Computed values

We ran DFT (r2SCAN) on Ta2NbRu in Fm-3m and found that its average Bader volume per Ta atom is 15.3 Å3, its average Bader volume per Nb atom is 15.9 Å3 and its average Bader volume per Ru atom is 19.7 Å3.

When Fe₂ZnCl₈ in C2/m, monoclinic is calculated with r2SCAN+U+rVV10, the ⟨q_Bader⟩(Zn) is 1.23 e, the ⟨q_Bader⟩(Fe) is 1.60 e and the ⟨q_Bader⟩(Cl) is -0.55 e.

We ran r2SCAN+rVV10 on C₇H₁₆N₂O₄ in P2₁, monoclinic and found that its electron band mass is 5.30 mₑ.

We ran DFT (r2SCAN) on Ba2Sc2O5 in Pbam (at 300 K) and found that its cubic-to-harmonic force ratio in percent at classical thermal displacements is 16, its percentage of the inverse lifetime of heat-carrying phonons due to four-phonon collisions is 5 and its percentage contribution of tunneling to thermal conductivity is 11.

When IrLaPO in P4/nmm, tetragonal is calculated with DFT (r2SCAN), the average Bader volume per La atom is 19.1 Å3, the average Bader volume per Ir atom is 18.9 Å3, the average Bader volume per P atom is 18.4 Å3 and the average Bader volume per O atom is 13.1 Å3.

We ran hybrid DFT (HSE06) on kesterite ZnCu₂GeTe₄ and found that its calculated energy band gap is 0.6 eV.

We ran DFT (r2SCAN) on Ga₃Zn₄AuLa₂ in P-4m2, tetragonal and found that its calculated band gap in the presence of spin-orbit coupling is 0.00 eV.

When BaIr2PdGa4 in R-3m is calculated with DFT (r2SCAN), the E_f is -0.6 eV atom⁻¹.

When Hf2Si2SbAs in Pmma is calculated with DFT (r2SCAN), the crystal density is 8.98 g/cm3, the decomposition energy ΔEd (compound minus competing phases) is 65 meV per atom, the E_coh is 5.18 eV atom⁻¹ and the DOS(EF) is 0.32 per eV per atom.

We ran DFT (r2SCAN) on Al₁₀NiCo₃Ti₂ in Amm2, orthorhombic ([010] axis strained uniaxially by +1.6%) and found that its average volume per atom is 14 A^3/atom.

We ran DFT (r2SCAN) on Zr₃Hf₄ in P6₃/m, hexagonal and found that its ρλ product along the least favorable axis is 20.0 ×10⁻¹⁶ Ω m².

When valence-band holes in Ti₃Sc₄O₁₂ in P1, triclinic is calculated with HSE06 + SOC, the Seebeck coefficient at 600 K and a carrier concentration of 1e+18 cm⁻³ is 791 μV K⁻¹, the Seebeck coefficient at 600 K and a carrier concentration of 1e+19 cm⁻³ is 592 μV K⁻¹, the Seebeck coefficient at 600 K and a carrier concentration of 1e+20 cm⁻³ is 394 μV K⁻¹ and the Seebeck coefficient at 600 K and a carrier concentration of 1e+21 cm⁻³ is 200 μV K⁻¹.